Simulation summary

| formula | symmetry | case | functional | remark | result |
|---|---|---|---|---|---|
| Sc3BC3 | Cmcm | - | r2SCAN meta-GGA | - | mass per unit volume 3.50 g cm⁻³ |
| copper mercury manganese sulfide (Cu2HgMnS4) | I-42m | - | r2SCAN meta-GGA | - | magnitude of the Mn quadrupole coupling constant 16.7 MHz; highest-frequency Mn NQR line 5.00 MHz; Vzz(S) 3.19 ×10²¹ V/m²; magnitude of the S quadrupole coupling constant 5.35 MHz; highest-frequency S NQR line 2.68 MHz |
| ytterbium pyrogermanate pyrochlore | - | - | r2SCAN meta-GGA | - | pressure derivative of the band gap 2.7 meV/GPa; theoretical ∂Eg/∂(ln V) -0.61 eV; theoretical hydrostatic deformation potential of the lowest direct gap (dE/d ln V) -0.61 eV; slope of ln(magnetic moment) vs. ln(volume) 0.03; inverse volume compressibility 221 GPa |
| rubidium iron chromium selenide (Rb2FeCrSe4) | Fddd | - | r2SCAN+rVV10 | - | Bader volume averaged over Rb sites 28.7 Å³; Bader volume averaged over Fe sites 13.3 Å³; Bader volume averaged over Cr sites 11.9 Å³; Bader volume averaged over Se sites 37.9 Å³ |
| Cu3Ga3Te4Se2 | Cc | - | r2SCAN+rVV10 | - | effective mass mn* for electrons 5° away from the c axis 0.095 m₀; electron effective mass along the b axis 0.097 m₀; me* at 5° from the (100) plane normal 0.098 m₀ |
| Im-3m Fe(110) on C2/c LuNbO4(22-1) | - | - | r2SCAN+rVV10 with HSE06 band edges | this method failed a lab check: a barrier's change between two metals on one substrate | n-type Schottky barrier height 1.54 eV; p-type Schottky barrier height 3.66 eV |
| yttrium vanadium oxide (YVO3) | C2/c | - | r2SCAN+U | - | valence-band hole effective mass at an angle of 16° to the reciprocal axis a* 11 m₀; mh* along b 15 m₀; hole effective mass at 16° from the c axis 42 m₀ |
| antifluorite K2O | Fm-3m | - | r2SCAN meta-GGA | - | theoretical band-gap energy 2.23 eV |
| ZrSi2O6 | C2/c | Si interstitial | r2SCAN with HSE06 band edges | - | emission bandwidth at 300 K for hole capture by a center of charge +1 0.80 eV |
| ordered Cs1.5K0.5TcO4 | C2/m | - | r2SCAN meta-GGA | - | m*_DOS (electrons) 2.1 m₀; Nc at 300 K 7.8e+19 per cm³; energy separation to the next conduction band of the same spin 0.03 eV; energy separation to the opposite-spin conduction band minimum 0.40 eV; hole effective mass mp* 8.8 m₀; effective hole mass for density of states calculations 5.7 m₀ |
| potassium thallium gold iodide (KTlAu2I4) | I222 | - | r2SCAN meta-GGA | - | formation enthalpy -0.77 eV atom⁻¹ |
| C2H12FeN10O6 | P-1 | - | r2SCAN+rVV10 | - | m(Fe) 3.77 μB |
| PtCoO2 delafossite | - | (10-10)-plane biaxial strain: +1.5% | DFT (PBEsol) | - | avg. Fermi velocity vF 5.284 10⁵ m/s; energy difference ΔE with respect to the unstrained lattice 7.580 meV atom⁻¹; average in-plane stress (σxx + σyy)/2 (tensile > 0) 7.744 GPa |
| Ce(H2PO2)3·H2O | P-1 | - | r2SCAN+rVV10 | - | per-atom electron population of the occupied P(3p) states 1.8; P 3p-band center vs. VBM (occupied states) -8.09 eV; per-atom electron population of the occupied O(2p) states 4.9; O 2p-band center vs. VBM (occupied states) -5.67 eV |
| tetragonal perovskite BTO | - | Zr incorporated on the Ba sublattice | r2SCAN with HSE06 band edges | further charges may be stable; By its imaginary polar vibration the perfect crystal would distort at 0 K, and these numbers are for the undistorted form | Ec − ε(2+/1+) 0.00 eV; Ec − ε(1+/0) 0.00 eV |
| intermetallic TaMoIr2 | P4/mmm | - | r2SCAN meta-GGA | - | formation enthalpy -0.50 eV atom⁻¹ |
| intermetallic Co2Ni | Cmcm | - | r2SCAN meta-GGA | - | slope of ln(magnetic moment) vs. ln(volume) 0.47; inverse volume compressibility 227 GPa |
| cobalt copper germanide (Co2CuGe2) | Pmma | - | r2SCAN meta-GGA | - | shear modulus G 92 GPa; modulus of elasticity 235 GPa |
| scandium iridium fluoride (ScIrF6) | R-3 | - | r2SCAN meta-GGA | - | basal-plane hole effective mass 18 m₀; effective hole mass along the crystallographic c axis 7.0 m₀ |
| C14H8N6Ni2 | C2/c | - | r2SCAN+rVV10 | - | shear modulus G 11.0 GPa; modulus of elasticity 28.9 GPa; Poisson's ratio 0.31; mass per unit volume 2.00 g cm⁻³; inverse volume compressibility 22.9 GPa; universal elastic anisotropy index 3.8 |
| P3Se2S2 | C2/m | - | DFT (PBEsol) | - | formation enthalpy 0.10 eV atom⁻¹ |
| ordered Hf0.5Zr0.5O2 | Pc | complex formed by F incorporated on the O sublattice and a missing Zr atom, modeled as an ordered alloy | HSE06 hybrid DFT | F_O–v_Zr can rearrange into a lower defect; v_Zr can rearrange into a lower defect | binding energy of the complex for EF at midgap (isolated defects minus complex) 1.58 eV; binding energy of the complex for EF at the CBM (isolated defects minus complex) 1.00 eV |
| As2Te2S | R-3m | mobile holes (h⁺) | HSE06 with spin–orbit coupling | - | thermoelectric power at 300 K and a carrier density of 1e+18 cm⁻³ 572 μV/K; thermoelectric power at 300 K and a carrier density of 1e+19 cm⁻³ 375 μV/K; thermoelectric power at 300 K and a carrier density of 1e+20 cm⁻³ 190 μV/K; thermoelectric power at 300 K and a carrier density of 1e+21 cm⁻³ 65 μV/K |
| La2MgPd4Zn3 | P-4m2 | - | r2SCAN meta-GGA | - | K0 92 GPa |
| Ca8Bi5P | I-4 | - | r2SCAN+rVV10 | - | C11 79.4 GPa; C12 18.0 GPa; C13 23.8 GPa; C33 68.6 GPa; C44 10.6 GPa; C66 18.7 GPa |
| strontium silver vanadium oxide (SrAg2V4O12) | P4/nbm | - | HSE06 hybrid DFT | - | theoretical smallest valence-to-conduction band separation at the same k-point 3.33 eV; theoretical band gap including spin-orbit coupling 3.30 eV |
| ZnSnP2 (110) on a GaAs (110) substrate | - | - | r2SCAN+rVV10 | - | reversible work per unit area to separate the interface into two free surfaces 1.81 J/m2; smallest atom-to-atom distance between the two slabs 2.34 Å; interface dipole barrier 0.07 eV |
| Sc3Fe2Si3 | Cmcm | - | r2SCAN meta-GGA | - | mass per unit volume 4.29 g cm⁻³; energy above the lowest-energy combination of other phases 4 meV atom⁻¹; atomisation energy per atom 5.10 eV atom⁻¹; Fermi-level density of states 0.35 per eV per atom |
| barium platinum boride (Ba3Pt7B2) | R-3m | - | r2SCAN meta-GGA | - | theoretical band gap including spin-orbit coupling 0.00 eV |
| Nb2Cr4Al3C3 | C2/c | - | r2SCAN meta-GGA | - | shortest Cr–C bond length 1.95 Å; shortest Nb–C bond length 2.21 Å; smallest aluminum–aluminum separation d_min 2.57 Å |
| Li2S (111)/RbNdS2 (0001) junction | - | - | r2SCAN+rVV10 with HSE06 band edges | 4f levels left out | Ev(Li2S) - Ev(RbNdS2) 0.71 eV; Ec(Li2S) - Ec(RbNdS2) 1.96 eV |
| strontium hafnium oxide (Sr2Hf3O8) | C2/m | - | HSE06 hybrid DFT | - | theoretical smallest valence-to-conduction band separation at the same k-point 6.15 eV; mass per unit volume 7.05 g cm⁻³; energy above the lowest-energy combination of other phases 46 meV atom⁻¹ |